DFT results

r2SCAN run on Ti2Ni2Ir2ZnAl in P-4m2 finished: formation energy = -0.7 eV/atom
PET-OMAD-S (machine-learned potential) run on Y₃ScGa₂Se₆ in Cm, -0.8% biaxial strain in the (100) plane finished: volume = 23 Å³/atom
r2SCAN run on Be2Sn2As3P in C2 finished: density = 4.91 g/cm³, energy above competing phases = 3 meV/atom, cohesive energy = 3.52 eV/atom
r2SCAN+rVV10 run on film of tetragonal platinum manganese (001) on cubic zinc telluride (100) (remark: this method failed a lab check: work of separation) finished: work of separation = 1.87 J/m²
r2SCAN run on LaTiAs in P4/nmm finished: net magnetic moment = 0.0 μB/atom
r2SCAN run on Sn₃As₂P in I4/mmm, 119Sn nuclear gamma resonance (NGR) spectrum finished: mean isomer shift against CaSnO3 or SnO2 = 2.51 mm/s
r2SCAN run on ZrMn5P3 in P21/m finished: plasma frequency = 2.19 eV, rms Fermi velocity = 2.30 ×10⁵ m/s, resistivity times mean free path = 25.7 ×10⁻¹⁶ Ω m², lowest plasma frequency = 2.01 eV, highest plasma frequency = 2.42 eV, resistivity times mean free path along best axis = 21.1 ×10⁻¹⁶ Ω m²
r2SCAN run on La₂S₆O₂₁ in P-1 finished: bulk over shear modulus = 1.94, longitudinal sound speed = 4.45 km/s, transverse sound speed = 2.46 km/s, mean sound speed = 2.74 km/s, Debye temperature = 337 K, minimum lattice thermal conductivity = 0.89 W/(m K)
r2SCAN+rVV10 with HSE06 band edges run on MgHgSe₂ in P3m1, Se vacancy defect, site 1a at 0 0 0.63, in the growth that favours it most finished: formation energy with Fermi level at valence band top (charge +2) = -0.17 eV, formation energy with Fermi level at valence band top (charge 0) = 1.04 eV, formation energy with Fermi level at valence band top (charge -1) = 2.56 eV, formation energy with Fermi level at valence band top (charge -2) = 4.00 eV
r2SCAN run on spinel zinc aluminum selenide finished: bulk modulus = 76 GPa; vs measured: ZnAl2Se4 (defect chalcopyrite, I-4): bulk modulus 43.7 GPa (second-order Birch-Murnaghan fit, high-pressure X-ray diffraction)
r2SCAN+U+rVV10 run on K₃CdCr₂Cl₉ in P-3m1 finished: nearest neighbours (Cr–Cl) = 2.46 Å, nearest neighbours (Cd–Cl) = 2.58 Å, nearest neighbours (K–Cl) = 3.51 Å
B3LYP run on Pb₂SnSSe₂ in I4mm finished: calculated smallest direct gap = 1.007 eV